Computed values

Q: What does B3LYP give for BrCdHgS [Cmmm]?
A: The volume of the conventional unit cell is 998.4 Å³ and the number of formula units Z is 8.

Task: estimate the HISS result for B2 AlCo [Pm-3m] (remark: doubtful).
Answer: volume of the conventional unit cell (2 atoms) 21.76 Å³

Q: What does SG4 give for potassium magnesium phosphate (KMgPO4) [P21/c]?
A: The volume of the conventional unit cell is 835.5 Å³, the number of atoms in the cell is 56 and the volume per atom is 14.92 Å³.

Q: What does r²SCAN give for F4HgRb [C2/c]?
A: The volume of the conventional unit cell (Z = 4) is 442.3 Å³.